Within hybrid DFT (HSE06), monoclinic BaMg2O5Sr2 (C2/m) is found to have a computed energy band gap of 4.6 eV.
Within r2SCAN+rVV10, monoclinic IrLa4SSe2 (P2/m) (remark: metallic, and in good metals electrons carry most of the heat) is found to have a Pugh's ductility index (B/G) of 2.10, a longitudinal acoustic velocity of 4.06 km s⁻¹, a shear sound velocity of 2.19 km s⁻¹, a mean sound velocity vm of 2.44 km s⁻¹, a Debye temperature of 241 K and a κ_min of 0.52 W/m-K.
rock-salt titanium carbide (Fm-3m) was studied in DFT (r2SCAN), where its crystal density equals 4.907 g cm⁻³, its mean nearest-neighbour distance equals 2.164 Å and its average distance from C to its 2 nearest neighbors equals 2.164 Å. When it is measured, the density is 4.94 g/cm³ (cubic, single crystal, 298 K).
hexagonal CaF6LuRb (P-6) was studied in DFT-PBEsol, where its ΔEf equals -3.7 eV/atom.
the orthorhombic ScTi2(100) surface (Cmcm) (terminated by Sc over Ti and, on the other side, terminated by Ti over Ti) was studied in DFT (r2SCAN), where its averaged surface energy E_surf equals 1.53 J/m^2 and its half the trace of the mean surface stress tensor (tensile positive) equals 2.2 N/m.
Ba3In2Sn3 (Cmcm) was studied in DFT (r2SCAN), where its ħω_p equals 1.44 eV, its root mean square (RMS) electron velocity on the Fermi surface equals 3.52 ×10⁵ m/s, its electrical resistivity times electron MFP equals 90.3 ×10⁻¹⁶ Ω m², its smallest intraband plasma frequency equals 1.19 eV, its ωp,max equals 1.57 eV and its best-axis ρλ equals 79.7 ×10⁻¹⁶ Ω m².
Within DFT (r2SCAN), orthorhombic AlPd3Y4 (Pmm2) is found to have a ratio of absorption cross-section to particle volume for a small sphere suspended in water at wavelengths of 400 to 700 nm of 25 μm²/μm³ and a ratio of absorption cross-section to particle volume for a small sphere suspended in water at wavelengths of 700 to 1350 nm of 5.8 μm²/μm³.
Within DFT (r2SCAN), tetragonal Ag3Au4Cu (I4/mmm) is found to have a ΔEf of -0.1 eV/atom.